| compound | case | method | static εr | expt. |
|---|---|---|---|---|
| alpha-TeO2 | -1% biaxial strain parallel to (110) | r2SCAN meta-GGA | 21.8 | unstrained TeO2 (P41212): static permittivity = 23.44 (single crystal) |